DFT results

AM05 gives neutral interstitial S (S_i) in orthorhombic Mg2OS (space group Pmmn) (32-atom supercell, elemental reference states) (remark: doubtful: it includes the strain energy of another functional's geometry) an energy of formation of 2.49 eV.
PBEsol+D3 predicts that monoclinic K4HClBr2 (space group P2/m) ((001) biaxial strain, ε∥ = +2.25%, ε⊥ = 0) has a strain energy of 1.668 meV/atom and an average in-plane normal stress (+ tensile, − compressive) of 0.694 GPa.
HSE06 gives orthorhombic NiZnGa (space group Imma) a computed electronic band gap of 0.00 eV.
r²SCAN+rVV10 gives the hcp Os (0001)/rhombohedral NaScO2 (0001) interface (remark: this method failed a lab check: work of separation) a work of separation of 0.62 J m⁻².
r2SCAN gives rhombohedral NiRh2Sn4 (space group R-3m) a maximum ρλ over the transport axes of 34.2 ×10⁻¹⁶ Ω m².
r²SCAN+U predicts that NaV3(PO4)3 (space group Ima2) has an elastic tensor component C44 of 67.1 GPa, an elastic tensor component C55 of 50.7 GPa and an elastic tensor component C66 of 46.5 GPa.
r2SCAN predicts that rhombohedral Na4Pu3HfS8 (space group R-3m) has a Pu 6d partial density of states at the Fermi level per eV per Pu atom of 0.31, a Pu 5f partial density of states at the Fermi level per eV per Pu atom of 2.02, a Hf 5d partial density of states at the Fermi level per eV per Hf atom of 0.46 and a S 3p partial density of states at the Fermi level per eV per S atom of 0.043.
r2SCAN predicts that ScTiSn (space group P4/nmm) has an EFG Vzz (Sc) of -1.77 ×10²¹ V/m², an asymmetry parameter of the electric field gradient at Sc of 0.00, an absolute value of the nuclear quadrupole coupling constant of scandium of 9.39 MHz, a frequency of the uppermost Sc NQR line of 2.01 MHz, an EFG Vzz (Ti) of 0.24 ×10²¹ V/m² and an asymmetry parameter of the electric field gradient at Ti of 0.00.